Calculated properties

Crystal & Space group & Theory & Result \\
\hline
triclinic C$_{18}$H$_{18}$N$_8$NiO$_2$ & P$\bar{1}$ & r2SCAN+rVV10 & C24 0.6 GPa; C25 3.3 GPa; C26 2.3 GPa; C34 -5.4 GPa; C35 14.8 GPa; C36 -1.1 GPa \\
tetragonal Hf$_2$RhN$_2$ & I4/mmm & r2SCAN & C11 471 GPa; C12 198 GPa; C13 137 GPa; C33 541 GPa; C44 116 GPa; C66 213 GPa \\